{"compound": "In2Si2O7 (indium pyrosilicate)", "space_group": "C2/m", "method": "DFT (r2SCAN)", "mean atoms-in-molecules (AIM) charge on In [e]": 2.06, "mean atoms-in-molecules (AIM) charge on Si [e]": 3.34, "mean atoms-in-molecules (AIM) charge on O [e]": -1.54}
{"compound": "SnIn3Pd4Sr2", "space_group": "P-4m2", "method": "DFT (r2SCAN)", "mean atoms-in-molecules (AIM) charge on Sr [e]": 1.43, "mean atoms-in-molecules (AIM) charge on Pd [e]": -0.93, "mean atoms-in-molecules (AIM) charge on In [e]": 0.26, "mean atoms-in-molecules (AIM) charge on Sn [e]": 0.09}
{"compound": "Zn5CoTi6", "space_group": "Immm", "method": "DFT (r2SCAN)", "mean atoms-in-molecules (AIM) charge on Ti [e]": 1.13, "mean atoms-in-molecules (AIM) charge on Co [e]": -1.37, "mean atoms-in-molecules (AIM) charge on Zn [e]": -1.09}
{"compound": "V2ReRu", "space_group": "P4/mmm", "method": "DFT (r2SCAN)", "mean atoms-in-molecules (AIM) charge on V [e]": 1.09, "mean atoms-in-molecules (AIM) charge on Re [e]": -1.10, "mean atoms-in-molecules (AIM) charge on Ru [e]": -1.08}
{"compound": "AlCo2Sc", "space_group": "Pmma", "method": "DFT (r2SCAN)", "mean atoms-in-molecules (AIM) charge on Sc [e]": 1.49, "mean atoms-in-molecules (AIM) charge on Co [e]": -0.85, "mean atoms-in-molecules (AIM) charge on Al [e]": 0.21}
{"compound": "AlAgY2", "space_group": "P4/mmm", "method": "DFT (r2SCAN)", "mean atoms-in-molecules (AIM) charge on Y [e]": 1.48, "mean atoms-in-molecules (AIM) charge on Ag [e]": -1.46, "mean atoms-in-molecules (AIM) charge on Al [e]": -1.51}
{"compound": "VNiAg2S4", "space_group": "P-42m", "method": "DFT (r2SCAN)", "mean atoms-in-molecules (AIM) charge on Ag [e]": 0.44, "mean atoms-in-molecules (AIM) charge on Ni [e]": 0.57, "mean atoms-in-molecules (AIM) charge on V [e]": 1.49, "mean atoms-in-molecules (AIM) charge on S [e]": -0.74}
{"compound": "InB3O6", "space_group": "C2", "method": "DFT (r2SCAN)", "mean atoms-in-molecules (AIM) charge on In [e]": 2.06, "mean atoms-in-molecules (AIM) charge on B [e]": 2.43, "mean atoms-in-molecules (AIM) charge on O [e]": -1.56}